Calculated properties

crystal & symmetry & system & functional & remark & work function Φ [eV] & experiment \\
\hline
(111) inverse Heusler Fe$_2$CoGe surface & - & top layer half a layer of Fe, then Fe and Co & r²SCAN & - & 4.05 & - \\
(001) Zr$_2$NbPd surface & P4/mmm, tetragonal & top layer Zr, then Nb & r²SCAN & - & 3.27 & - \\
(110) C49 titanium disilicide surface & - & 17.0-Å-thick slab & HSE12s & - & 3.30 & TiSi2 (Fddd): work function 3.95 eV \\
Fe2Al2N & P-4m2 & (110) surface & r²SCAN & - & 4.14 & - \\
La4PdZn & P4/mcc & (101) surface, 7.0 Å film & HSE06 & - & 2.92 & - \\
DyCu₄Au(100) surface & F-43m & terminated by a half-occupied layer of Cu, with Au beneath & r²SCAN & - & 4.31 & - \\
(110) Ti$_2$Al$_3$ surface & P4/m, tetragonal & 4.4-Å-thick slab & r²SCAN & - & 3.73 & - \\
LaYNi2P2 & P-3m1 & (10-10) surface, ending in Ni (out of NiP) over P (out of NiP) and LaY & r²SCAN & - & 3.55 & - \\
Pd7BiTe2 & I4/mmm & (100) surface, 8.7 Å film & r²SCAN & - & 4.57 & - \\
columbium carbide (NbC) & P6$_3$/mmc, hexagonal & (10-10) surface plane & r²SCAN & - & 3.85 & NbC (Fm-3m): work function 3.8 eV \\
SrZnSb2 & Pnma & (001) surface, ending in SrZnSb2 over SrZnSb2 & r²SCAN+rVV10 & - & 3.80 & - \\
(001) Sr$_2$NiPt$_3$Al$_4$ surface & P-4m2, tetragonal & top layer Al, then NiPt & r²SCAN & - & 4.29 & - \\
(10-14) SrCu$_4$As$_2$ surface & R-3m, rhombohedral & - & r²SCAN & - & 3.75 & - \\
Hf2Zn & I4/mmm & (103) surface & r²SCAN & - & 4.36 & - \\
scandium nickel borocarbide (ScNi$_2$B$_2$C) & Cmcm, orthorhombic & (010) surface plane, NSP calculation & r²SCAN & - & 5.37 & - \\
niobium(IV) oxide (NbO$_2$) & C2/m, monoclinic & (20-1) surface plane, top layer NbO, then O & r²SCAN & - & 3.70 & - \\
(110) half-Heusler MgNiBi surface & - & NSP calculation & r²SCAN & - & 4.21 & - \\
(001) Th$_3$IrO$_4$H$_4$ surface & P4/mmm, tetragonal & - & r²SCAN+rVV10 & - & 3.23 & - \\
(30-31) LaPd$_5$ surface & P6/mmm, hexagonal & - & r²SCAN & - & 4.08 & - \\
(001) Mn$_5$Fe$_2$ surface & C2/c, monoclinic & 9.4-Å-thick slab & GGA-PBEsol & doubtful & 4.23 & - \\
(001) V$_5$SiC$_2$ surface & I4/mcm, tetragonal & top layer 2 V, then VC$_2$ & r²SCAN & - & 4.34 & - \\
YScAl2 & P4/mmm & (102) surface, ending in Al over YSc & r²SCAN & - & 3.45 & - \\
(101) LuGeSe$_3$ surface & P2$_1$/c, monoclinic & - & r²SCAN+D4 & - & 5.49 & - \\
(10-10) Sc$_2$Pt$_3$Sn surface & P-3m1, trigonal & 8.0-Å-thick slab & vdW-DF3-opt2 & - & 4.24 & - \\